Calculated properties

According to r2SCAN+rVV10, KGeSb [R3m] has an energy above hull (E_hull) of 38 meV atom⁻¹, an E_coh per atom of 2.93 eV/atom, a density of 4.10 g/cc and an energy of formation including the spin-orbit interaction of -0.340 eV/atom.
According to r2SCAN+rVV10, Rb₄AgAuAs₂ [C2/m] has an energy separation between the two highest valence bands of 0.39 eV.